First-principles data

Calculations on Ba4RhCuZn2 in P-6m2 with r2SCAN+rVV10 yield a barium 5p occupation number per atom of 6.0, an occupied Ba 5p band centre relative to EF of -14.27 eV, a rhodium 4d occupation number per atom of 9.0, an occupied Rh 4d band centre relative to EF of -1.94 eV, a copper 3d occupation number per atom of 9.9 and an occupied Cu 3d band centre relative to EF of -3.10 eV.
With r²SCAN, we obtain for Rb4WO5 in I4 a formation energy of -2.1 eV per atom.
With GGA-PBEsol, we obtain for PbSi4O9 in C2 a lowest q = 0 optical phonon frequency ν_opt (minus sign if imaginary) of 56.27 cm^-1, an average high-frequency dielectric constant of 3.545 and a n_avg (long-wavelength limit, mean over directions) of 1.883.
With r²SCAN, we obtain for YAu in Pnma a ρλ along the worst axis of 21.9 ×10⁻¹⁶ Ω m².